compound & symmetry & method & remark & result \\
\hline
MgCdGa4O8 & R3m & GFN1-xTB (tight binding) & - & unit-cell volume (hexagonal axes) 476.9 Å³; number of formula units Z 3; volume per atom 11.36 Å³ \\
Zr2CN & R-3m & r²SCAN & - & unit-cell volume (hexagonal axes) 150.8 Å³; number of atoms in the cell 12 \\
SrMn2C2 & I4/mmm & optB88-vdW & doubtful: it relaxed to a cell whose proportions differ from the given one's by over 8% & unit-cell volume 134.6 Å³; number of formula units Z 2 \\
Sr3Sc3Sb4 & C2/m & r²SCAN & - & unit-cell volume (20 atoms) 614.6 Å³; volume per atom 30.73 Å³ \\
ZnAsS3 & C2/m & vdW-DF3-opt2 & - & unit-cell volume (20 atoms) 414.6 Å³ \\
HfAu & Pm-3m & r²SCAN & - & unit-cell volume (Z = 1) 38.47 Å³ \\
AgZrSe2 & P-3m1 & r²SCAN & - & unit-cell volume 86.77 Å³; number of atoms in the cell 4 \\
PbS2 & Pnnm & r²SCAN & - & unit-cell volume 168.9 Å³; number of atoms in the cell 6 \\
wurtzite InSb & P6_3mc & LDA & - & unit-cell volume (Z = 2) 134.7 Å³ \\
NaTi3N4 & R-3m & r²SCAN & - & unit-cell volume (hexagonal axes) 247.4 Å³; number of formula units Z 3 \\
PbHg3Te4 & I-42m & PBE0 & - & unit-cell volume 614.4 Å³; number of atoms in the cell 16 \\
Cu & Fm-3m & optB88-vdW & - & unit-cell volume (4 atoms) 48.79 Å³ \\
Cs2Rb3Fe3O6 & I-42d & PBE+U & - & unit-cell volume 1221 Å³; number of formula units Z 4 \\
LiSr2AuO4 & P4/mmm & PBEsol & - & unit-cell volume 109.3 Å³; number of formula units Z 1 \\
NdGd2AlO6 & Cmc2_1 & PBE+U & - & unit-cell volume 571.6 Å³; number of formula units Z 4 \\
ZnSnSe3 & R-3 & HSE06 & doubtful: it relaxed to a cell whose proportions differ from the given one's by over 8% & unit-cell volume (hexagonal axes) 803.0 Å³; number of atoms in the cell 30; volume per atom 26.77 Å³ \\
Ba16TiSn7O32 & C2/m & r²SCANh & - & unit-cell volume 1811 Å³; number of formula units Z 2; volume per atom 16.17 Å³ \\
YAlN2 & I41/amd & MACE-MPA-0+D3(BJ) (machine-learned potential) & - & unit-cell volume 188.0 Å³; number of formula units Z 4 \\
YZrAs & I4/mmm & r²SCAN+D3(BJ) & - & unit-cell volume (Z = 4) 260.7 Å³ \\
TlCu3Se2 & C2/m & HSE06 & - & unit-cell volume (Z = 4) 487.9 Å³ \\
PtPdAuGa & P4mm & HSE06 & - & unit-cell volume (Z = 1) 61.44 Å³; volume per atom 15.36 Å³ \\
ordered Na0.5Li0.5Bi & Fm-3m & r²SCAN+rVV10 & - & unit-cell volume (16 atoms) 402.6 Å³; volume per atom 25.16 Å³ \\
LiN3 & C2/m & LDA & - & unit-cell volume (Z = 2) 79.55 Å³ \\
Bi2Te2Se & R3m & PET-MAD-S 1.6+D3(BJ) (machine-learned potential) & - & unit-cell volume (hexagonal axes) 490.5 Å³; number of atoms in the cell 15; volume per atom 32.70 Å³ \\
Cr3NiPb4 & P-3m1 & r²SCAN & - & unit-cell volume (8 atoms) 179.1 Å³ \\
Sr2Au2Bi & Immm & PBEsol & - & unit-cell volume 276.1 Å³; number of atoms in the cell 10 \\
In3GaN4 & R-3m & LAK & - & unit-cell volume (hexagonal axes) 291.1 Å³; number of formula units Z 3 \\
Hf2CS & R-3m & PET-MAD-S 1.6 (machine-learned potential) & - & unit-cell volume (hexagonal axes) 180.1 Å³; number of atoms in the cell 12; volume per atom 15.01 Å³ \\
GaAlAsSb & R3m & PET-MAD-S 1.6 (machine-learned potential) & - & unit-cell volume (hexagonal axes) 310.2 Å³; number of atoms in the cell 12; volume per atom 25.85 Å³ \\
Hf4CoNi3Si4 & Pmm2 & HISS & - & unit-cell volume 193.0 Å³; number of formula units Z 1 \\
Mg7SeSTe5 & Cm & r²SCAN & - & unit-cell volume (28 atoms) 859.1 Å³ \\
Ta3Nb3As3Sb2P & C2 & PBEsol & - & unit-cell volume (24 atoms) 432.6 Å³; volume per atom 18.03 Å³ \\